Task: estimate the SevenNet-l3i5 (machine-learned potential) result for CdHg2Zn2Se5 [R3m].
Answer: unit cell volume (hexagonal axes) 832.1 Å³ and number of formula units Z 3

Q: What does r²SCAN give for Y3Ag4MnS8 [C2/m]?
A: The unit cell volume (Z = 2) is 670.1 Å³ and the volume per atom is 20.94 Å³.

Q: What does GGA-PBEsol give for Li2In2GeS6 [Cc]?
A: The unit cell volume (44 atoms) is 979.0 Å³.

Task: estimate the HSE result for C15 ScIr2 [Fd-3m].
Answer: unit cell volume 395.3 Å³ and number of formula units Z 8

Q: What does r²SCAN give for Cu3Au-type Pt3Mn?
A: The unit cell volume is 59.76 Å³ and the number of atoms in the cell is 4.

Q: What does LDA give for C40 CrSi2?
A: The unit cell volume (9 atoms) is 101.9 Å³ and the volume per atom is 11.32 Å³.

Task: estimate the rSCAN result for RbKNaSb [P63mc].
Answer: unit cell volume 317.9 Å³ and number of formula units Z 2

Q: What does r2SCAN+rVV10 give for CuNi4Se5 [P21/m]?
A: The unit cell volume is 663.6 Å³ and the number of formula units Z is 4.

Q: What does GGA-PBEsol give for GaIn5As3Sb3 [Pmm2]?
A: The unit cell volume is 364.3 Å³ and the number of formula units Z is 1.

Q: What does MS-B86bl give for Hf3ZrSi2Te2 [P3m1]?
A: The unit cell volume (8 atoms) is 171.6 Å³.

Task: estimate the r²SCAN result for Al5As2Sb3 [R-3m].
Answer: unit cell volume (hexagonal axes) 639.5 Å³, number of atoms in the cell 30 and volume per atom 21.32 Å³

Task: estimate the r2SCAN+rVV10 result for Y2In3UTe6 [C2/m].
Answer: unit cell volume (Z = 2) 811.9 Å³

Task: estimate the r2SCAN+rVV10 result for SiTeSe [P21/c].
Answer: unit cell volume 368.2 Å³ and number of atoms in the cell 12

Q: What does GGA-PBEsol give for SnPb3Se2Te2 [Fmm2]?
A: The unit cell volume is 988.7 Å³ and the number of atoms in the cell is 32.

Task: estimate the r²SCAN result for Pd2Pt6Ga [Imm2].
Answer: unit cell volume (Z = 2) 269.9 Å³ and volume per atom 14.99 Å³

Task: estimate the PET-OMat-S (machine-learned potential) result for Ca2LuS3 [P-3m1].
Answer: unit cell volume (6 atoms) 130.5 Å³

Task: estimate the SevenNet-l3i5 (machine-learned potential) result for CoAuCu4Sn6 [P-3m1].
Answer: unit cell volume 233.7 Å³ and number of atoms in the cell 12

Q: What does MACE-MPA-0 (machine-learned potential) give for Ir6CoGa5 [Immm]?
A: The unit cell volume is 335.0 Å³, the number of formula units Z is 2 and the volume per atom is 13.96 Å³.

Task: estimate the GGA-PBEsol result for Pb3ZnSnGe4O14 [C2].
Answer: unit cell volume (Z = 2) 644.5 Å³

Q: What does GGA-PBEsol give for MoRuGe [P-6m2]?
A: The unit cell volume (3 atoms) is 42.86 Å³.

Q: What does r²SCAN give for KBa2O(PO4) [I4/mcm]?
A: The unit cell volume (36 atoms) is 603.4 Å³ and the volume per atom is 16.76 Å³.

Task: estimate the HSE result for Hf2Si [I4/mcm].
Answer: unit cell volume (12 atoms) 224.1 Å³

Q: What does GGA-PBEsol give for NiBi4 [P4/nbm]?
A: The unit cell volume (10 atoms) is 263.5 Å³.

Q: What does r2SCAN+rVV10 give for La4O4(O2)3 [C2/m]?
A: The unit cell volume (Z = 2) is 415.8 Å³.